Simulation summary

BaLa₂S₄ in I4̄2d, no. 122 | r2SCAN+rVV10 | net magnetic moment: 0.00 μB/formula unit
CoCl₂ in P2₁/c, no. 14 | r2SCAN+rVV10 | net magnetic moment: 0.00 μB/formula unit
GdCuOSe in P4/nmm, no. 129 | HLE17 (remark: other calculations of this phase find no net moment) | net magnetic moment: 7.0 μB/formula unit
In₈Tc(PF₆)₇F₆ in P1, no. 1 | r2SCAN (remark: the magnetic order is undecided) | net magnetic moment: 2.00 μB/formula unit
CsRbAu2 in R-3m | r2SCAN | net magnetic moment: 0.00 μB/formula unit
Ti₂CrMoAl₁₂ in P4/mmm, no. 123 | PBE (remark: another spin order may be lower) | net magnetic moment: 1.59 μB/formula unit
VCu₃ in Pm3̄m, no. 221 | EV93 (remark: another spin order may be lower) | net magnetic moment: 3.13 μB/formula unit
Mg2InNbO6 in R3 | r2SCAN | net magnetic moment: 0.00 μB/formula unit